r²SCAN predicts that the Sc-Al-Sn compound Sc6AlSn (space group No. 123) has a magnetisation of 0.29 T and a spin polarisation at Fermi level of 61 %.

r²SCAN+U gives CsTiP2O7 (space group P21/c) a magnetisation of 0.072 T.

r²SCAN predicts that the Ni-Pd-Cu compound Ni3Pd12Cu (space group No. 123) has a magnetisation of 0.34 T.

r²SCAN gives the Mo-Pd-Al compound MoPd12Al3 (space group No. 123) a magnetisation of 0.028 T and a spin polarisation at Fermi level of 15 %.

r²SCAN predicts that the Hf-V-Mo compound Hf2V3Mo (space group No. 166) has a magnetisation of 0.015 T and a spin polarisation at Fermi level of 0.0 %.

r²SCAN predicts that Ni3Pt (space group C2/m) has a magnetisation of 0.64 T and a spin polarisation at Fermi level of -58 %. Experimentally, Ni0.75Pt0.25 (alloy) has a saturation moment per atom of 0.44 μB.

r²SCAN+U predicts that the magnesium nickel oxide MgNi2O4 (space group No. 8) has a magnetisation of 0.22 T.

r²SCAN+rVV10 predicts that Pu2Br3F2 (space group C2/m) has a magnetisation of 0.72 T.

r²SCAN+rVV10 predicts that the thallium uranium zirconium selenide Tl2U2ZrSe6 (space group No. 12) has a magnetisation of 0.21 T and a spin polarisation at Fermi level of 100 %.

r²SCAN gives Sr5Au2Sn (space group I4/mcm) a magnetisation of 0.011 T and a spin polarisation at Fermi level of -2 %.

r²SCAN gives the yttrium nickel germanide Y2NiGe2 (space group No. 12) a magnetisation of 0.072 T and a spin polarisation at Fermi level of 44 %.

r²SCAN gives Sr2TiIrO6 (space group C2/m) a magnetisation of 0.097 T and a spin polarisation at Fermi level of -92 %.

r²SCAN+U gives the sodium manganese chromium chloride NaMnCrCl6 (space group No. 163) a magnetisation of 0.44 T.

r²SCAN gives CsCl-type VFe a magnetisation of 0.37 T and a spin polarisation at Fermi level of 33 %. In the lab, it shows a saturation moment per atom of 0.49 μB (CuZn type, 0 K, ordered state).

r²SCAN gives the lanthanum manganese rhodium phosphide La2Mn3RhP4 (space group No. 115) a magnetisation of 0.24 T and a spin polarisation at Fermi level of 29 %.

r²SCAN+U gives Bi2Cu(SeO3)4 (space group No. 14) a magnetisation of 0.039 T.